DFT results

La3SbN (P4/mbm) / r2SCAN+rVV10 / hyperbolic window width 0.00 eV / average interband dielectric loss factor ε″ over the 800–2500 nm band 27
Pt2Cu2Zn7 (Imm2) / DFT (r2SCAN) / hyperbolic window width 0.00 eV / average interband dielectric loss factor ε″ over the 800–2500 nm band 41
La₆CoRh₂Au (R3, rhombohedral) / DFT (r2SCAN) / hyperbolic window width 0.00 eV / average interband dielectric loss factor ε″ over the 800–2500 nm band 38
Pt₂BiTe (P-3m1, trigonal) / r2SCAN+rVV10 / hyperbolic window width 0.00 eV / average interband dielectric loss factor ε″ over the 800–2500 nm band 35
CaRhGeSi2 (I4mm) / DFT (r2SCAN) / hyperbolic window width 0.00 eV / average interband dielectric loss factor ε″ over the 800–2500 nm band 50
SrMg4Pd (Pmma) / DFT (r2SCAN) / hyperbolic window width 0.00 eV / average interband dielectric loss factor ε″ over the 800–2500 nm band 39
Nb₁₂CuAl₃ (Pmmm, orthorhombic) / DFT (r2SCAN) / hyperbolic window width 0.00 eV / average interband dielectric loss factor ε″ over the 800–2500 nm band 57
BaNiRhCu (R3m, rhombohedral) / DFT (r2SCAN) / hyperbolic window width 0.00 eV / average interband dielectric loss factor ε″ over the 800–2500 nm band 24
ZnAl₈ (I4/mmm, tetragonal) / DFT (r2SCAN) / hyperbolic window width 0.00 eV / average interband dielectric loss factor ε″ over the 800–2500 nm band 44
BaAuZn₂Ga (Imm2, orthorhombic) / DFT (r2SCAN) / hyperbolic window width 0.00 eV / average interband dielectric loss factor ε″ over the 800–2500 nm band 41
YAg₄Ga₂ (Cmmm, orthorhombic) / DFT (r2SCAN) / hyperbolic window width 0.00 eV / average interband dielectric loss factor ε″ over the 800–2500 nm band 32
ordered RhSn₀.₇₅Ge₀.₂₅ (Pm, monoclinic) / DFT (r2SCAN) / hyperbolic window width 0.00 eV / average interband dielectric loss factor ε″ over the 800–2500 nm band 19